## monoclinic Ca3 Cu1 Si3 (#12)
r²SCAN results
absorption cross section per particle volume (C_abs/V) for a small sphere immersed in water, 400 to 700 nm: 11 μm²/μm³
absorption cross section per particle volume (C_abs/V) for a small sphere immersed in water, 700 to 1350 nm: 6.1 μm²/μm³

## orthorhombic Ba3 Ga3 Zn2 (#63)
r²SCAN results
absorption cross section per particle volume (C_abs/V) for a small sphere immersed in water, 400 to 700 nm: 15 μm²/μm³
absorption cross section per particle volume (C_abs/V) for a small sphere immersed in water, 700 to 1350 nm: 6.3 μm²/μm³

## tetragonal Ga1 Mg1 Rh2 (#123)
r²SCAN results
absorption cross section per particle volume (C_abs/V) for a small sphere immersed in water, 400 to 700 nm: 19 μm²/μm³
absorption cross section per particle volume (C_abs/V) for a small sphere immersed in water, 700 to 1350 nm: 7.2 μm²/μm³

## cubic Cr1 Ru1 Si1 V1 (#216)
r²SCAN results
absorption cross section per particle volume (C_abs/V) for a small sphere immersed in water, 400 to 700 nm: 5.8 μm²/μm³
absorption cross section per particle volume (C_abs/V) for a small sphere immersed in water, 700 to 1350 nm: 3.2 μm²/μm³

## Ta3Pt4 (I4/mmm)
r²SCAN results
absorption cross section per particle volume (C_abs/V) for a small sphere immersed in water, 400 to 700 nm: 7.9 μm²/μm³
absorption cross section per particle volume (C_abs/V) for a small sphere immersed in water, 700 to 1350 nm: 4.9 μm²/μm³

## orthorhombic Ba1 Ca1 Ga1 Pt1 (#38)
r²SCAN results
absorption cross section per particle volume (C_abs/V) for a small sphere immersed in water, 400 to 700 nm: 29 μm²/μm³
absorption cross section per particle volume (C_abs/V) for a small sphere immersed in water, 700 to 1350 nm: 9.2 μm²/μm³

## trigonal Al6 Ga8 Zn1 (#147)
r²SCAN results
absorption cross section per particle volume (C_abs/V) for a small sphere immersed in water, 400 to 700 nm: 5.4 μm²/μm³
absorption cross section per particle volume (C_abs/V) for a small sphere immersed in water, 700 to 1350 nm: 1.5 μm²/μm³

## Sc5Au4Ga (P4/mmm)
r²SCAN results
absorption cross section per particle volume (C_abs/V) for a small sphere immersed in water, 400 to 700 nm: 23 μm²/μm³
absorption cross section per particle volume (C_abs/V) for a small sphere immersed in water, 700 to 1350 nm: 8.7 μm²/μm³

## rhombohedral Ga4 La1 Rh1 Ru2 (#166)
r²SCAN results
absorption cross section per particle volume (C_abs/V) for a small sphere immersed in water, 400 to 700 nm: 16 μm²/μm³
absorption cross section per particle volume (C_abs/V) for a small sphere immersed in water, 700 to 1350 nm: 6.3 μm²/μm³

## tetragonal Ag1 Al6 La1 (#123)
r²SCAN results
absorption cross section per particle volume (C_abs/V) for a small sphere immersed in water, 400 to 700 nm: 9.9 μm²/μm³
absorption cross section per particle volume (C_abs/V) for a small sphere immersed in water, 700 to 1350 nm: 4.7 μm²/μm³

## Ba2Mg2GeSi (P4mm)
r²SCAN results
absorption cross section per particle volume (C_abs/V) for a small sphere immersed in water, 400 to 700 nm: 11 μm²/μm³
absorption cross section per particle volume (C_abs/V) for a small sphere immersed in water, 700 to 1350 nm: 1.7 μm²/μm³

## orthorhombic Nb1 Zn2 Zr3 (#65)
r²SCAN results
absorption cross section per particle volume (C_abs/V) for a small sphere immersed in water, 400 to 700 nm: 13 μm²/μm³
absorption cross section per particle volume (C_abs/V) for a small sphere immersed in water, 700 to 1350 nm: 5.5 μm²/μm³

## hexagonal Al12 La2 Pt7 (#174)
r²SCAN results
absorption cross section per particle volume (C_abs/V) for a small sphere immersed in water, 400 to 700 nm: 16 μm²/μm³
absorption cross section per particle volume (C_abs/V) for a small sphere immersed in water, 700 to 1350 nm: 5.3 μm²/μm³

## La2Ir3CuSb4 (P-4m2)
r²SCAN results
absorption cross section per particle volume (C_abs/V) for a small sphere immersed in water, 400 to 700 nm: 16 μm²/μm³
absorption cross section per particle volume (C_abs/V) for a small sphere immersed in water, 700 to 1350 nm: 8.7 μm²/μm³

## NbRh2Zn (Pmmn)
r²SCAN results
absorption cross section per particle volume (C_abs/V) for a small sphere immersed in water, 400 to 700 nm: 8.8 μm²/μm³
absorption cross section per particle volume (C_abs/V) for a small sphere immersed in water, 700 to 1350 nm: 3.7 μm²/μm³

## tetragonal Ca1 Ir1 Si1 (#129)
r²SCAN results
absorption cross section per particle volume (C_abs/V) for a small sphere immersed in water, 400 to 700 nm: 22 μm²/μm³
absorption cross section per particle volume (C_abs/V) for a small sphere immersed in water, 700 to 1350 nm: 4.8 μm²/μm³

## cubic Al20 Cr2 Yb1 (#227)
r²SCAN results
absorption cross section per particle volume (C_abs/V) for a small sphere immersed in water, 400 to 700 nm: 9.2 μm²/μm³
absorption cross section per particle volume (C_abs/V) for a small sphere immersed in water, 700 to 1350 nm: 2.5 μm²/μm³

## tetragonal Al1 Ca1 Sn2 (#139)
r²SCAN results
absorption cross section per particle volume (C_abs/V) for a small sphere immersed in water, 400 to 700 nm: 12 μm²/μm³
absorption cross section per particle volume (C_abs/V) for a small sphere immersed in water, 700 to 1350 nm: 5.4 μm²/μm³

## Y3Pd20Ge6 (Fm-3m)
r²SCAN results
absorption cross section per particle volume (C_abs/V) for a small sphere immersed in water, 400 to 700 nm: 19 μm²/μm³
absorption cross section per particle volume (C_abs/V) for a small sphere immersed in water, 700 to 1350 nm: 5.0 μm²/μm³

## AgPd3Te6 (R3)
r2SCAN+rVV10 results
absorption cross section per particle volume (C_abs/V) for a small sphere immersed in water, 400 to 700 nm: 20 μm²/μm³
absorption cross section per particle volume (C_abs/V) for a small sphere immersed in water, 700 to 1350 nm: 4.5 μm²/μm³

## tetragonal Co1 Pt1 V2 (#123)
r²SCAN results
absorption cross section per particle volume (C_abs/V) for a small sphere immersed in water, 400 to 700 nm: 8.9 μm²/μm³
absorption cross section per particle volume (C_abs/V) for a small sphere immersed in water, 700 to 1350 nm: 3.1 μm²/μm³

## orthorhombic Ni4 Si1 Sm1 (#65)
r²SCAN results
absorption cross section per particle volume (C_abs/V) for a small sphere immersed in water, 400 to 700 nm: 21 μm²/μm³
absorption cross section per particle volume (C_abs/V) for a small sphere immersed in water, 700 to 1350 nm: 4.2 μm²/μm³

## Sc3Ni3Ga (Cmcm)
r²SCAN results
absorption cross section per particle volume (C_abs/V) for a small sphere immersed in water, 400 to 700 nm: 17 μm²/μm³
absorption cross section per particle volume (C_abs/V) for a small sphere immersed in water, 700 to 1350 nm: 5.9 μm²/μm³

## monoclinic Cu1 Ge1 Hf2 (#11)
r²SCAN results
absorption cross section per particle volume (C_abs/V) for a small sphere immersed in water, 400 to 700 nm: 19 μm²/μm³
absorption cross section per particle volume (C_abs/V) for a small sphere immersed in water, 700 to 1350 nm: 7.6 μm²/μm³